compound	symmetry	case	method	remark	result
LaTeF	P63/mmc	-	HSE	-	computed energy band gap 1.65 eV
ZnTiO3	Cmc21, No. 36	-	r²SCAN	signs depend on the cell's orientation	SHG tensor component d33 -13.6 pm/V; SHG tensor component d32 -2.49 pm/V; SHG tensor component d31 -1.28 pm/V
Na3InCr2Se6	C2/m, No. 12	-	r²SCAN	-	Weiss temperature θ_W 118 K
MgZnTe2	R3m, No. 160	-	r2SCAN+rVV10 and r2SCAN	signs depend on the cell's orientation	piezoelectric constant e15 -0.05 C/m2; piezoelectric constant e22 -0.02 C/m2; piezoelectric constant e31 -0.04 C/m2; piezoelectric constant e33 0.04 C/m2
K2InTiI6	P1, No. 1	-	r2SCAN+U+rVV10	-	formation energy -1.10 eV/atom
Y4TaN5	I4, No. 79	-	r2SCAN+rVV10	-	volume per atom 13.6 Å^3/atom
LaRhAu	P21/c, No. 14	-	r²SCAN	-	interband ε_2 averaged over 800–2500 nm 29
CsHgHfTe3	P-1, No. 2	-	r2SCAN+rVV10	-	volume per atom 36.4 Å^3/atom
MnRh6Al5	Cmmm	-	r²SCAN	-	Mn 3d orbital occupancy per atom 5.5; E_F-referenced center of mass of the occupied Mn 3d partial DOS -3.03 eV; Rh 4d orbital occupancy per atom 8.5; E_F-referenced center of mass of the occupied Rh 4d partial DOS -3.25 eV; Al 3p orbital occupancy per atom 2.1; E_F-referenced center of mass of the occupied Al 3p partial DOS -4.47 eV
NaBaNiH3	P63/mmc, No. 194	-	r²SCAN	-	electron density-of-states effective mass 1.1 m_e; effective density of states in the conduction band at 300 K 3e+19 cm^-3; ΔE to next CB 0.00 eV; hole effective mass m_h* 2.4 m_e; valence-band density-of-states effective mass 4.1 m_e; valence-band effective DOS at 300 K 2.1e+20 cm^-3
Sr2PdScO6	P21/c, No. 14	-	r²SCAN	-	density of states at the Fermi level 0.44 per eV per atom
La3GaGe	Pmmn	-	r²SCAN	-	imaginary part of the interband dielectric function at 3 eV 9.8; imaginary part of the interband dielectric function at 5 eV 8.8
CaPdP2O7	Imma, No. 74	palladium vacancy, optimal growth conditions for forming the defect	r2SCAN with HSE06 band edges	further charges may be stable	defect formation energy ΔH_D,q (q = -2, E_F = E_V) 3.33 eV
YIn2AlN4	I-4	-	PET-OMAD-S (machine-learned potential)	without LO-TO splitting	top zone-centre optical mode 628 cm⁻¹
Na5CrCl8	Cmmm	-	r2SCAN+U+rVV10	-	hole effective mass along a 7.7 m_e; hole eff. mass (c direction) 28 m_e; hole eff. mass (b direction) 34 m_e
CoMnTeO6	P42nm	-	HSE	-	magnitude of the largest Mn magnetic moment within atomic spheres 2.77 Bohr magnetons; magnitude of the largest Co magnetic moment within atomic spheres 2.57 Bohr magnetons